Computed values

CaN3OZr3 (space group No. 221) was studied in r2SCAN, where its magnetic moment equals 0.00 μB per formula unit.

Within r2SCANh, Cs3GaSe3 (space group No. 12) is found to have a magnetic moment of 0.00 μB per formula unit.

Within PBEsol, Ni2Cu (space group I4/mmm) (remark: other calculations of this phase find no net moment) is found to have a magnetic moment of 0.96 μB per formula unit.

Within r2SCAN+rVV10, FO2Os (space group No. 15) is found to have a magnetic moment of 0.00 μB per formula unit.

Within HSE06, DyNbO4 (space group C2/c) (remark: other calculations of this phase find no net moment) is found to have a magnetic moment of 5.00 μB per formula unit.

Within v2-sregTM, TiNiSi-type CoGeMn is found to have a magnetic moment of 3.93 μB per formula unit.

Within LDA, MnS4SnTl2 (space group No. 121) is found to have a magnetic moment of 0.00 μB per formula unit.

Within r2SCAN, O3Rb2Sn2 (space group No. 166) is found to have a magnetic moment of 0.00 μB per formula unit.

Within r2SCAN, CaMgPb (space group No. 62) is found to have a magnetic moment of 0.00 μB per formula unit.

Within r2SCAN, AgAuLa (space group No. 12) is found to have a magnetic moment of 0.00 μB per formula unit.

Within r2SCAN, GaNa3O5Sn (space group No. 33) is found to have a magnetic moment of 0.00 μB per formula unit.

AuHg4I2 (space group No. 139) was studied in r2SCAN+rVV10, where its magnetic moment equals 0.00 μB per formula unit.

zircon-type O4VYb was studied in r2SCAN (remark: 4f moments left out), where its magnetic moment equals 0.00 μB per formula unit.

KCr2O4 (space group P2/m) was studied in r2SCAN (remark: the magnetic order is undecided), where its magnetic moment equals 5.00 μB per formula unit.

Hg2Se4Sn (space group No. 82) was studied in r2SCAN+rVV10, where its magnetic moment equals 0.00 μB per formula unit.

Within r2SCAN, Al5CuO8 (space group No. 216) is found to have a magnetic moment of 0.00 μB per formula unit.

RbNaZn3O4 (space group Cm) was studied in r2SCAN, where its magnetic moment equals 0.00 μB per formula unit.

Within r2SCAN, B12Ni (space group No. 166) is found to have a magnetic moment of 0.00 μB per formula unit.

Within r2SCAN, F5LiPb (space group No. 15) is found to have a magnetic moment of 0.00 μB per formula unit.

NiPdPtCu (space group P4mm) was studied in r2SCAN, where its magnetic moment equals 1.54 μB per formula unit.

Al2FeLi3O6 (space group No. 12) was studied in r2SCAN, where its magnetic moment equals 0.00 μB per formula unit.

Within r2SCAN, L12 ScPd3 (space group Pm-3m) is found to have a magnetic moment of 0.00 μB per formula unit.

AlO4Ru (space group No. 65) was studied in r2SCAN, where its magnetic moment equals 0.00 μB per formula unit.

Within HSE06, Au2InPr (space group No. 225) (remark: other calculations of this phase find no net moment) is found to have a magnetic moment of 2.07 μB per formula unit.

NdSi2W6 (space group No. 139) was studied in r2SCAN (remark: 4f moments left out), where its magnetic moment equals 0.00 μB per formula unit.

GeV2O7 (space group Pa-3) was studied in r2SCAN+rVV10, where its magnetic moment equals 0.00 μB per formula unit.

Within r2SCAN+U, Mg(BF4)F (space group Cmc21) is found to have a magnetic moment of 0.00 μB per formula unit.

Within r2SCAN, BiCoRh2 (space group No. 139) (remark: another spin order may be lower) is found to have a magnetic moment of 2.31 μB per formula unit.

Within r2SCAN+rVV10, GeF2 (space group P21/c) is found to have a magnetic moment of 0.00 μB per formula unit.

Within r2SCAN+U, Co2K5O6 (space group No. 15) is found to have a magnetic moment of 0.00 μB per formula unit.

S8V5 (space group No. 12) was studied in TM (remark: other calculations of this phase find no net moment), where its magnetic moment equals 8.76 μB per formula unit.

HKO (space group No. 36) was studied in r2SCAN, where its magnetic moment equals 0.00 μB per formula unit.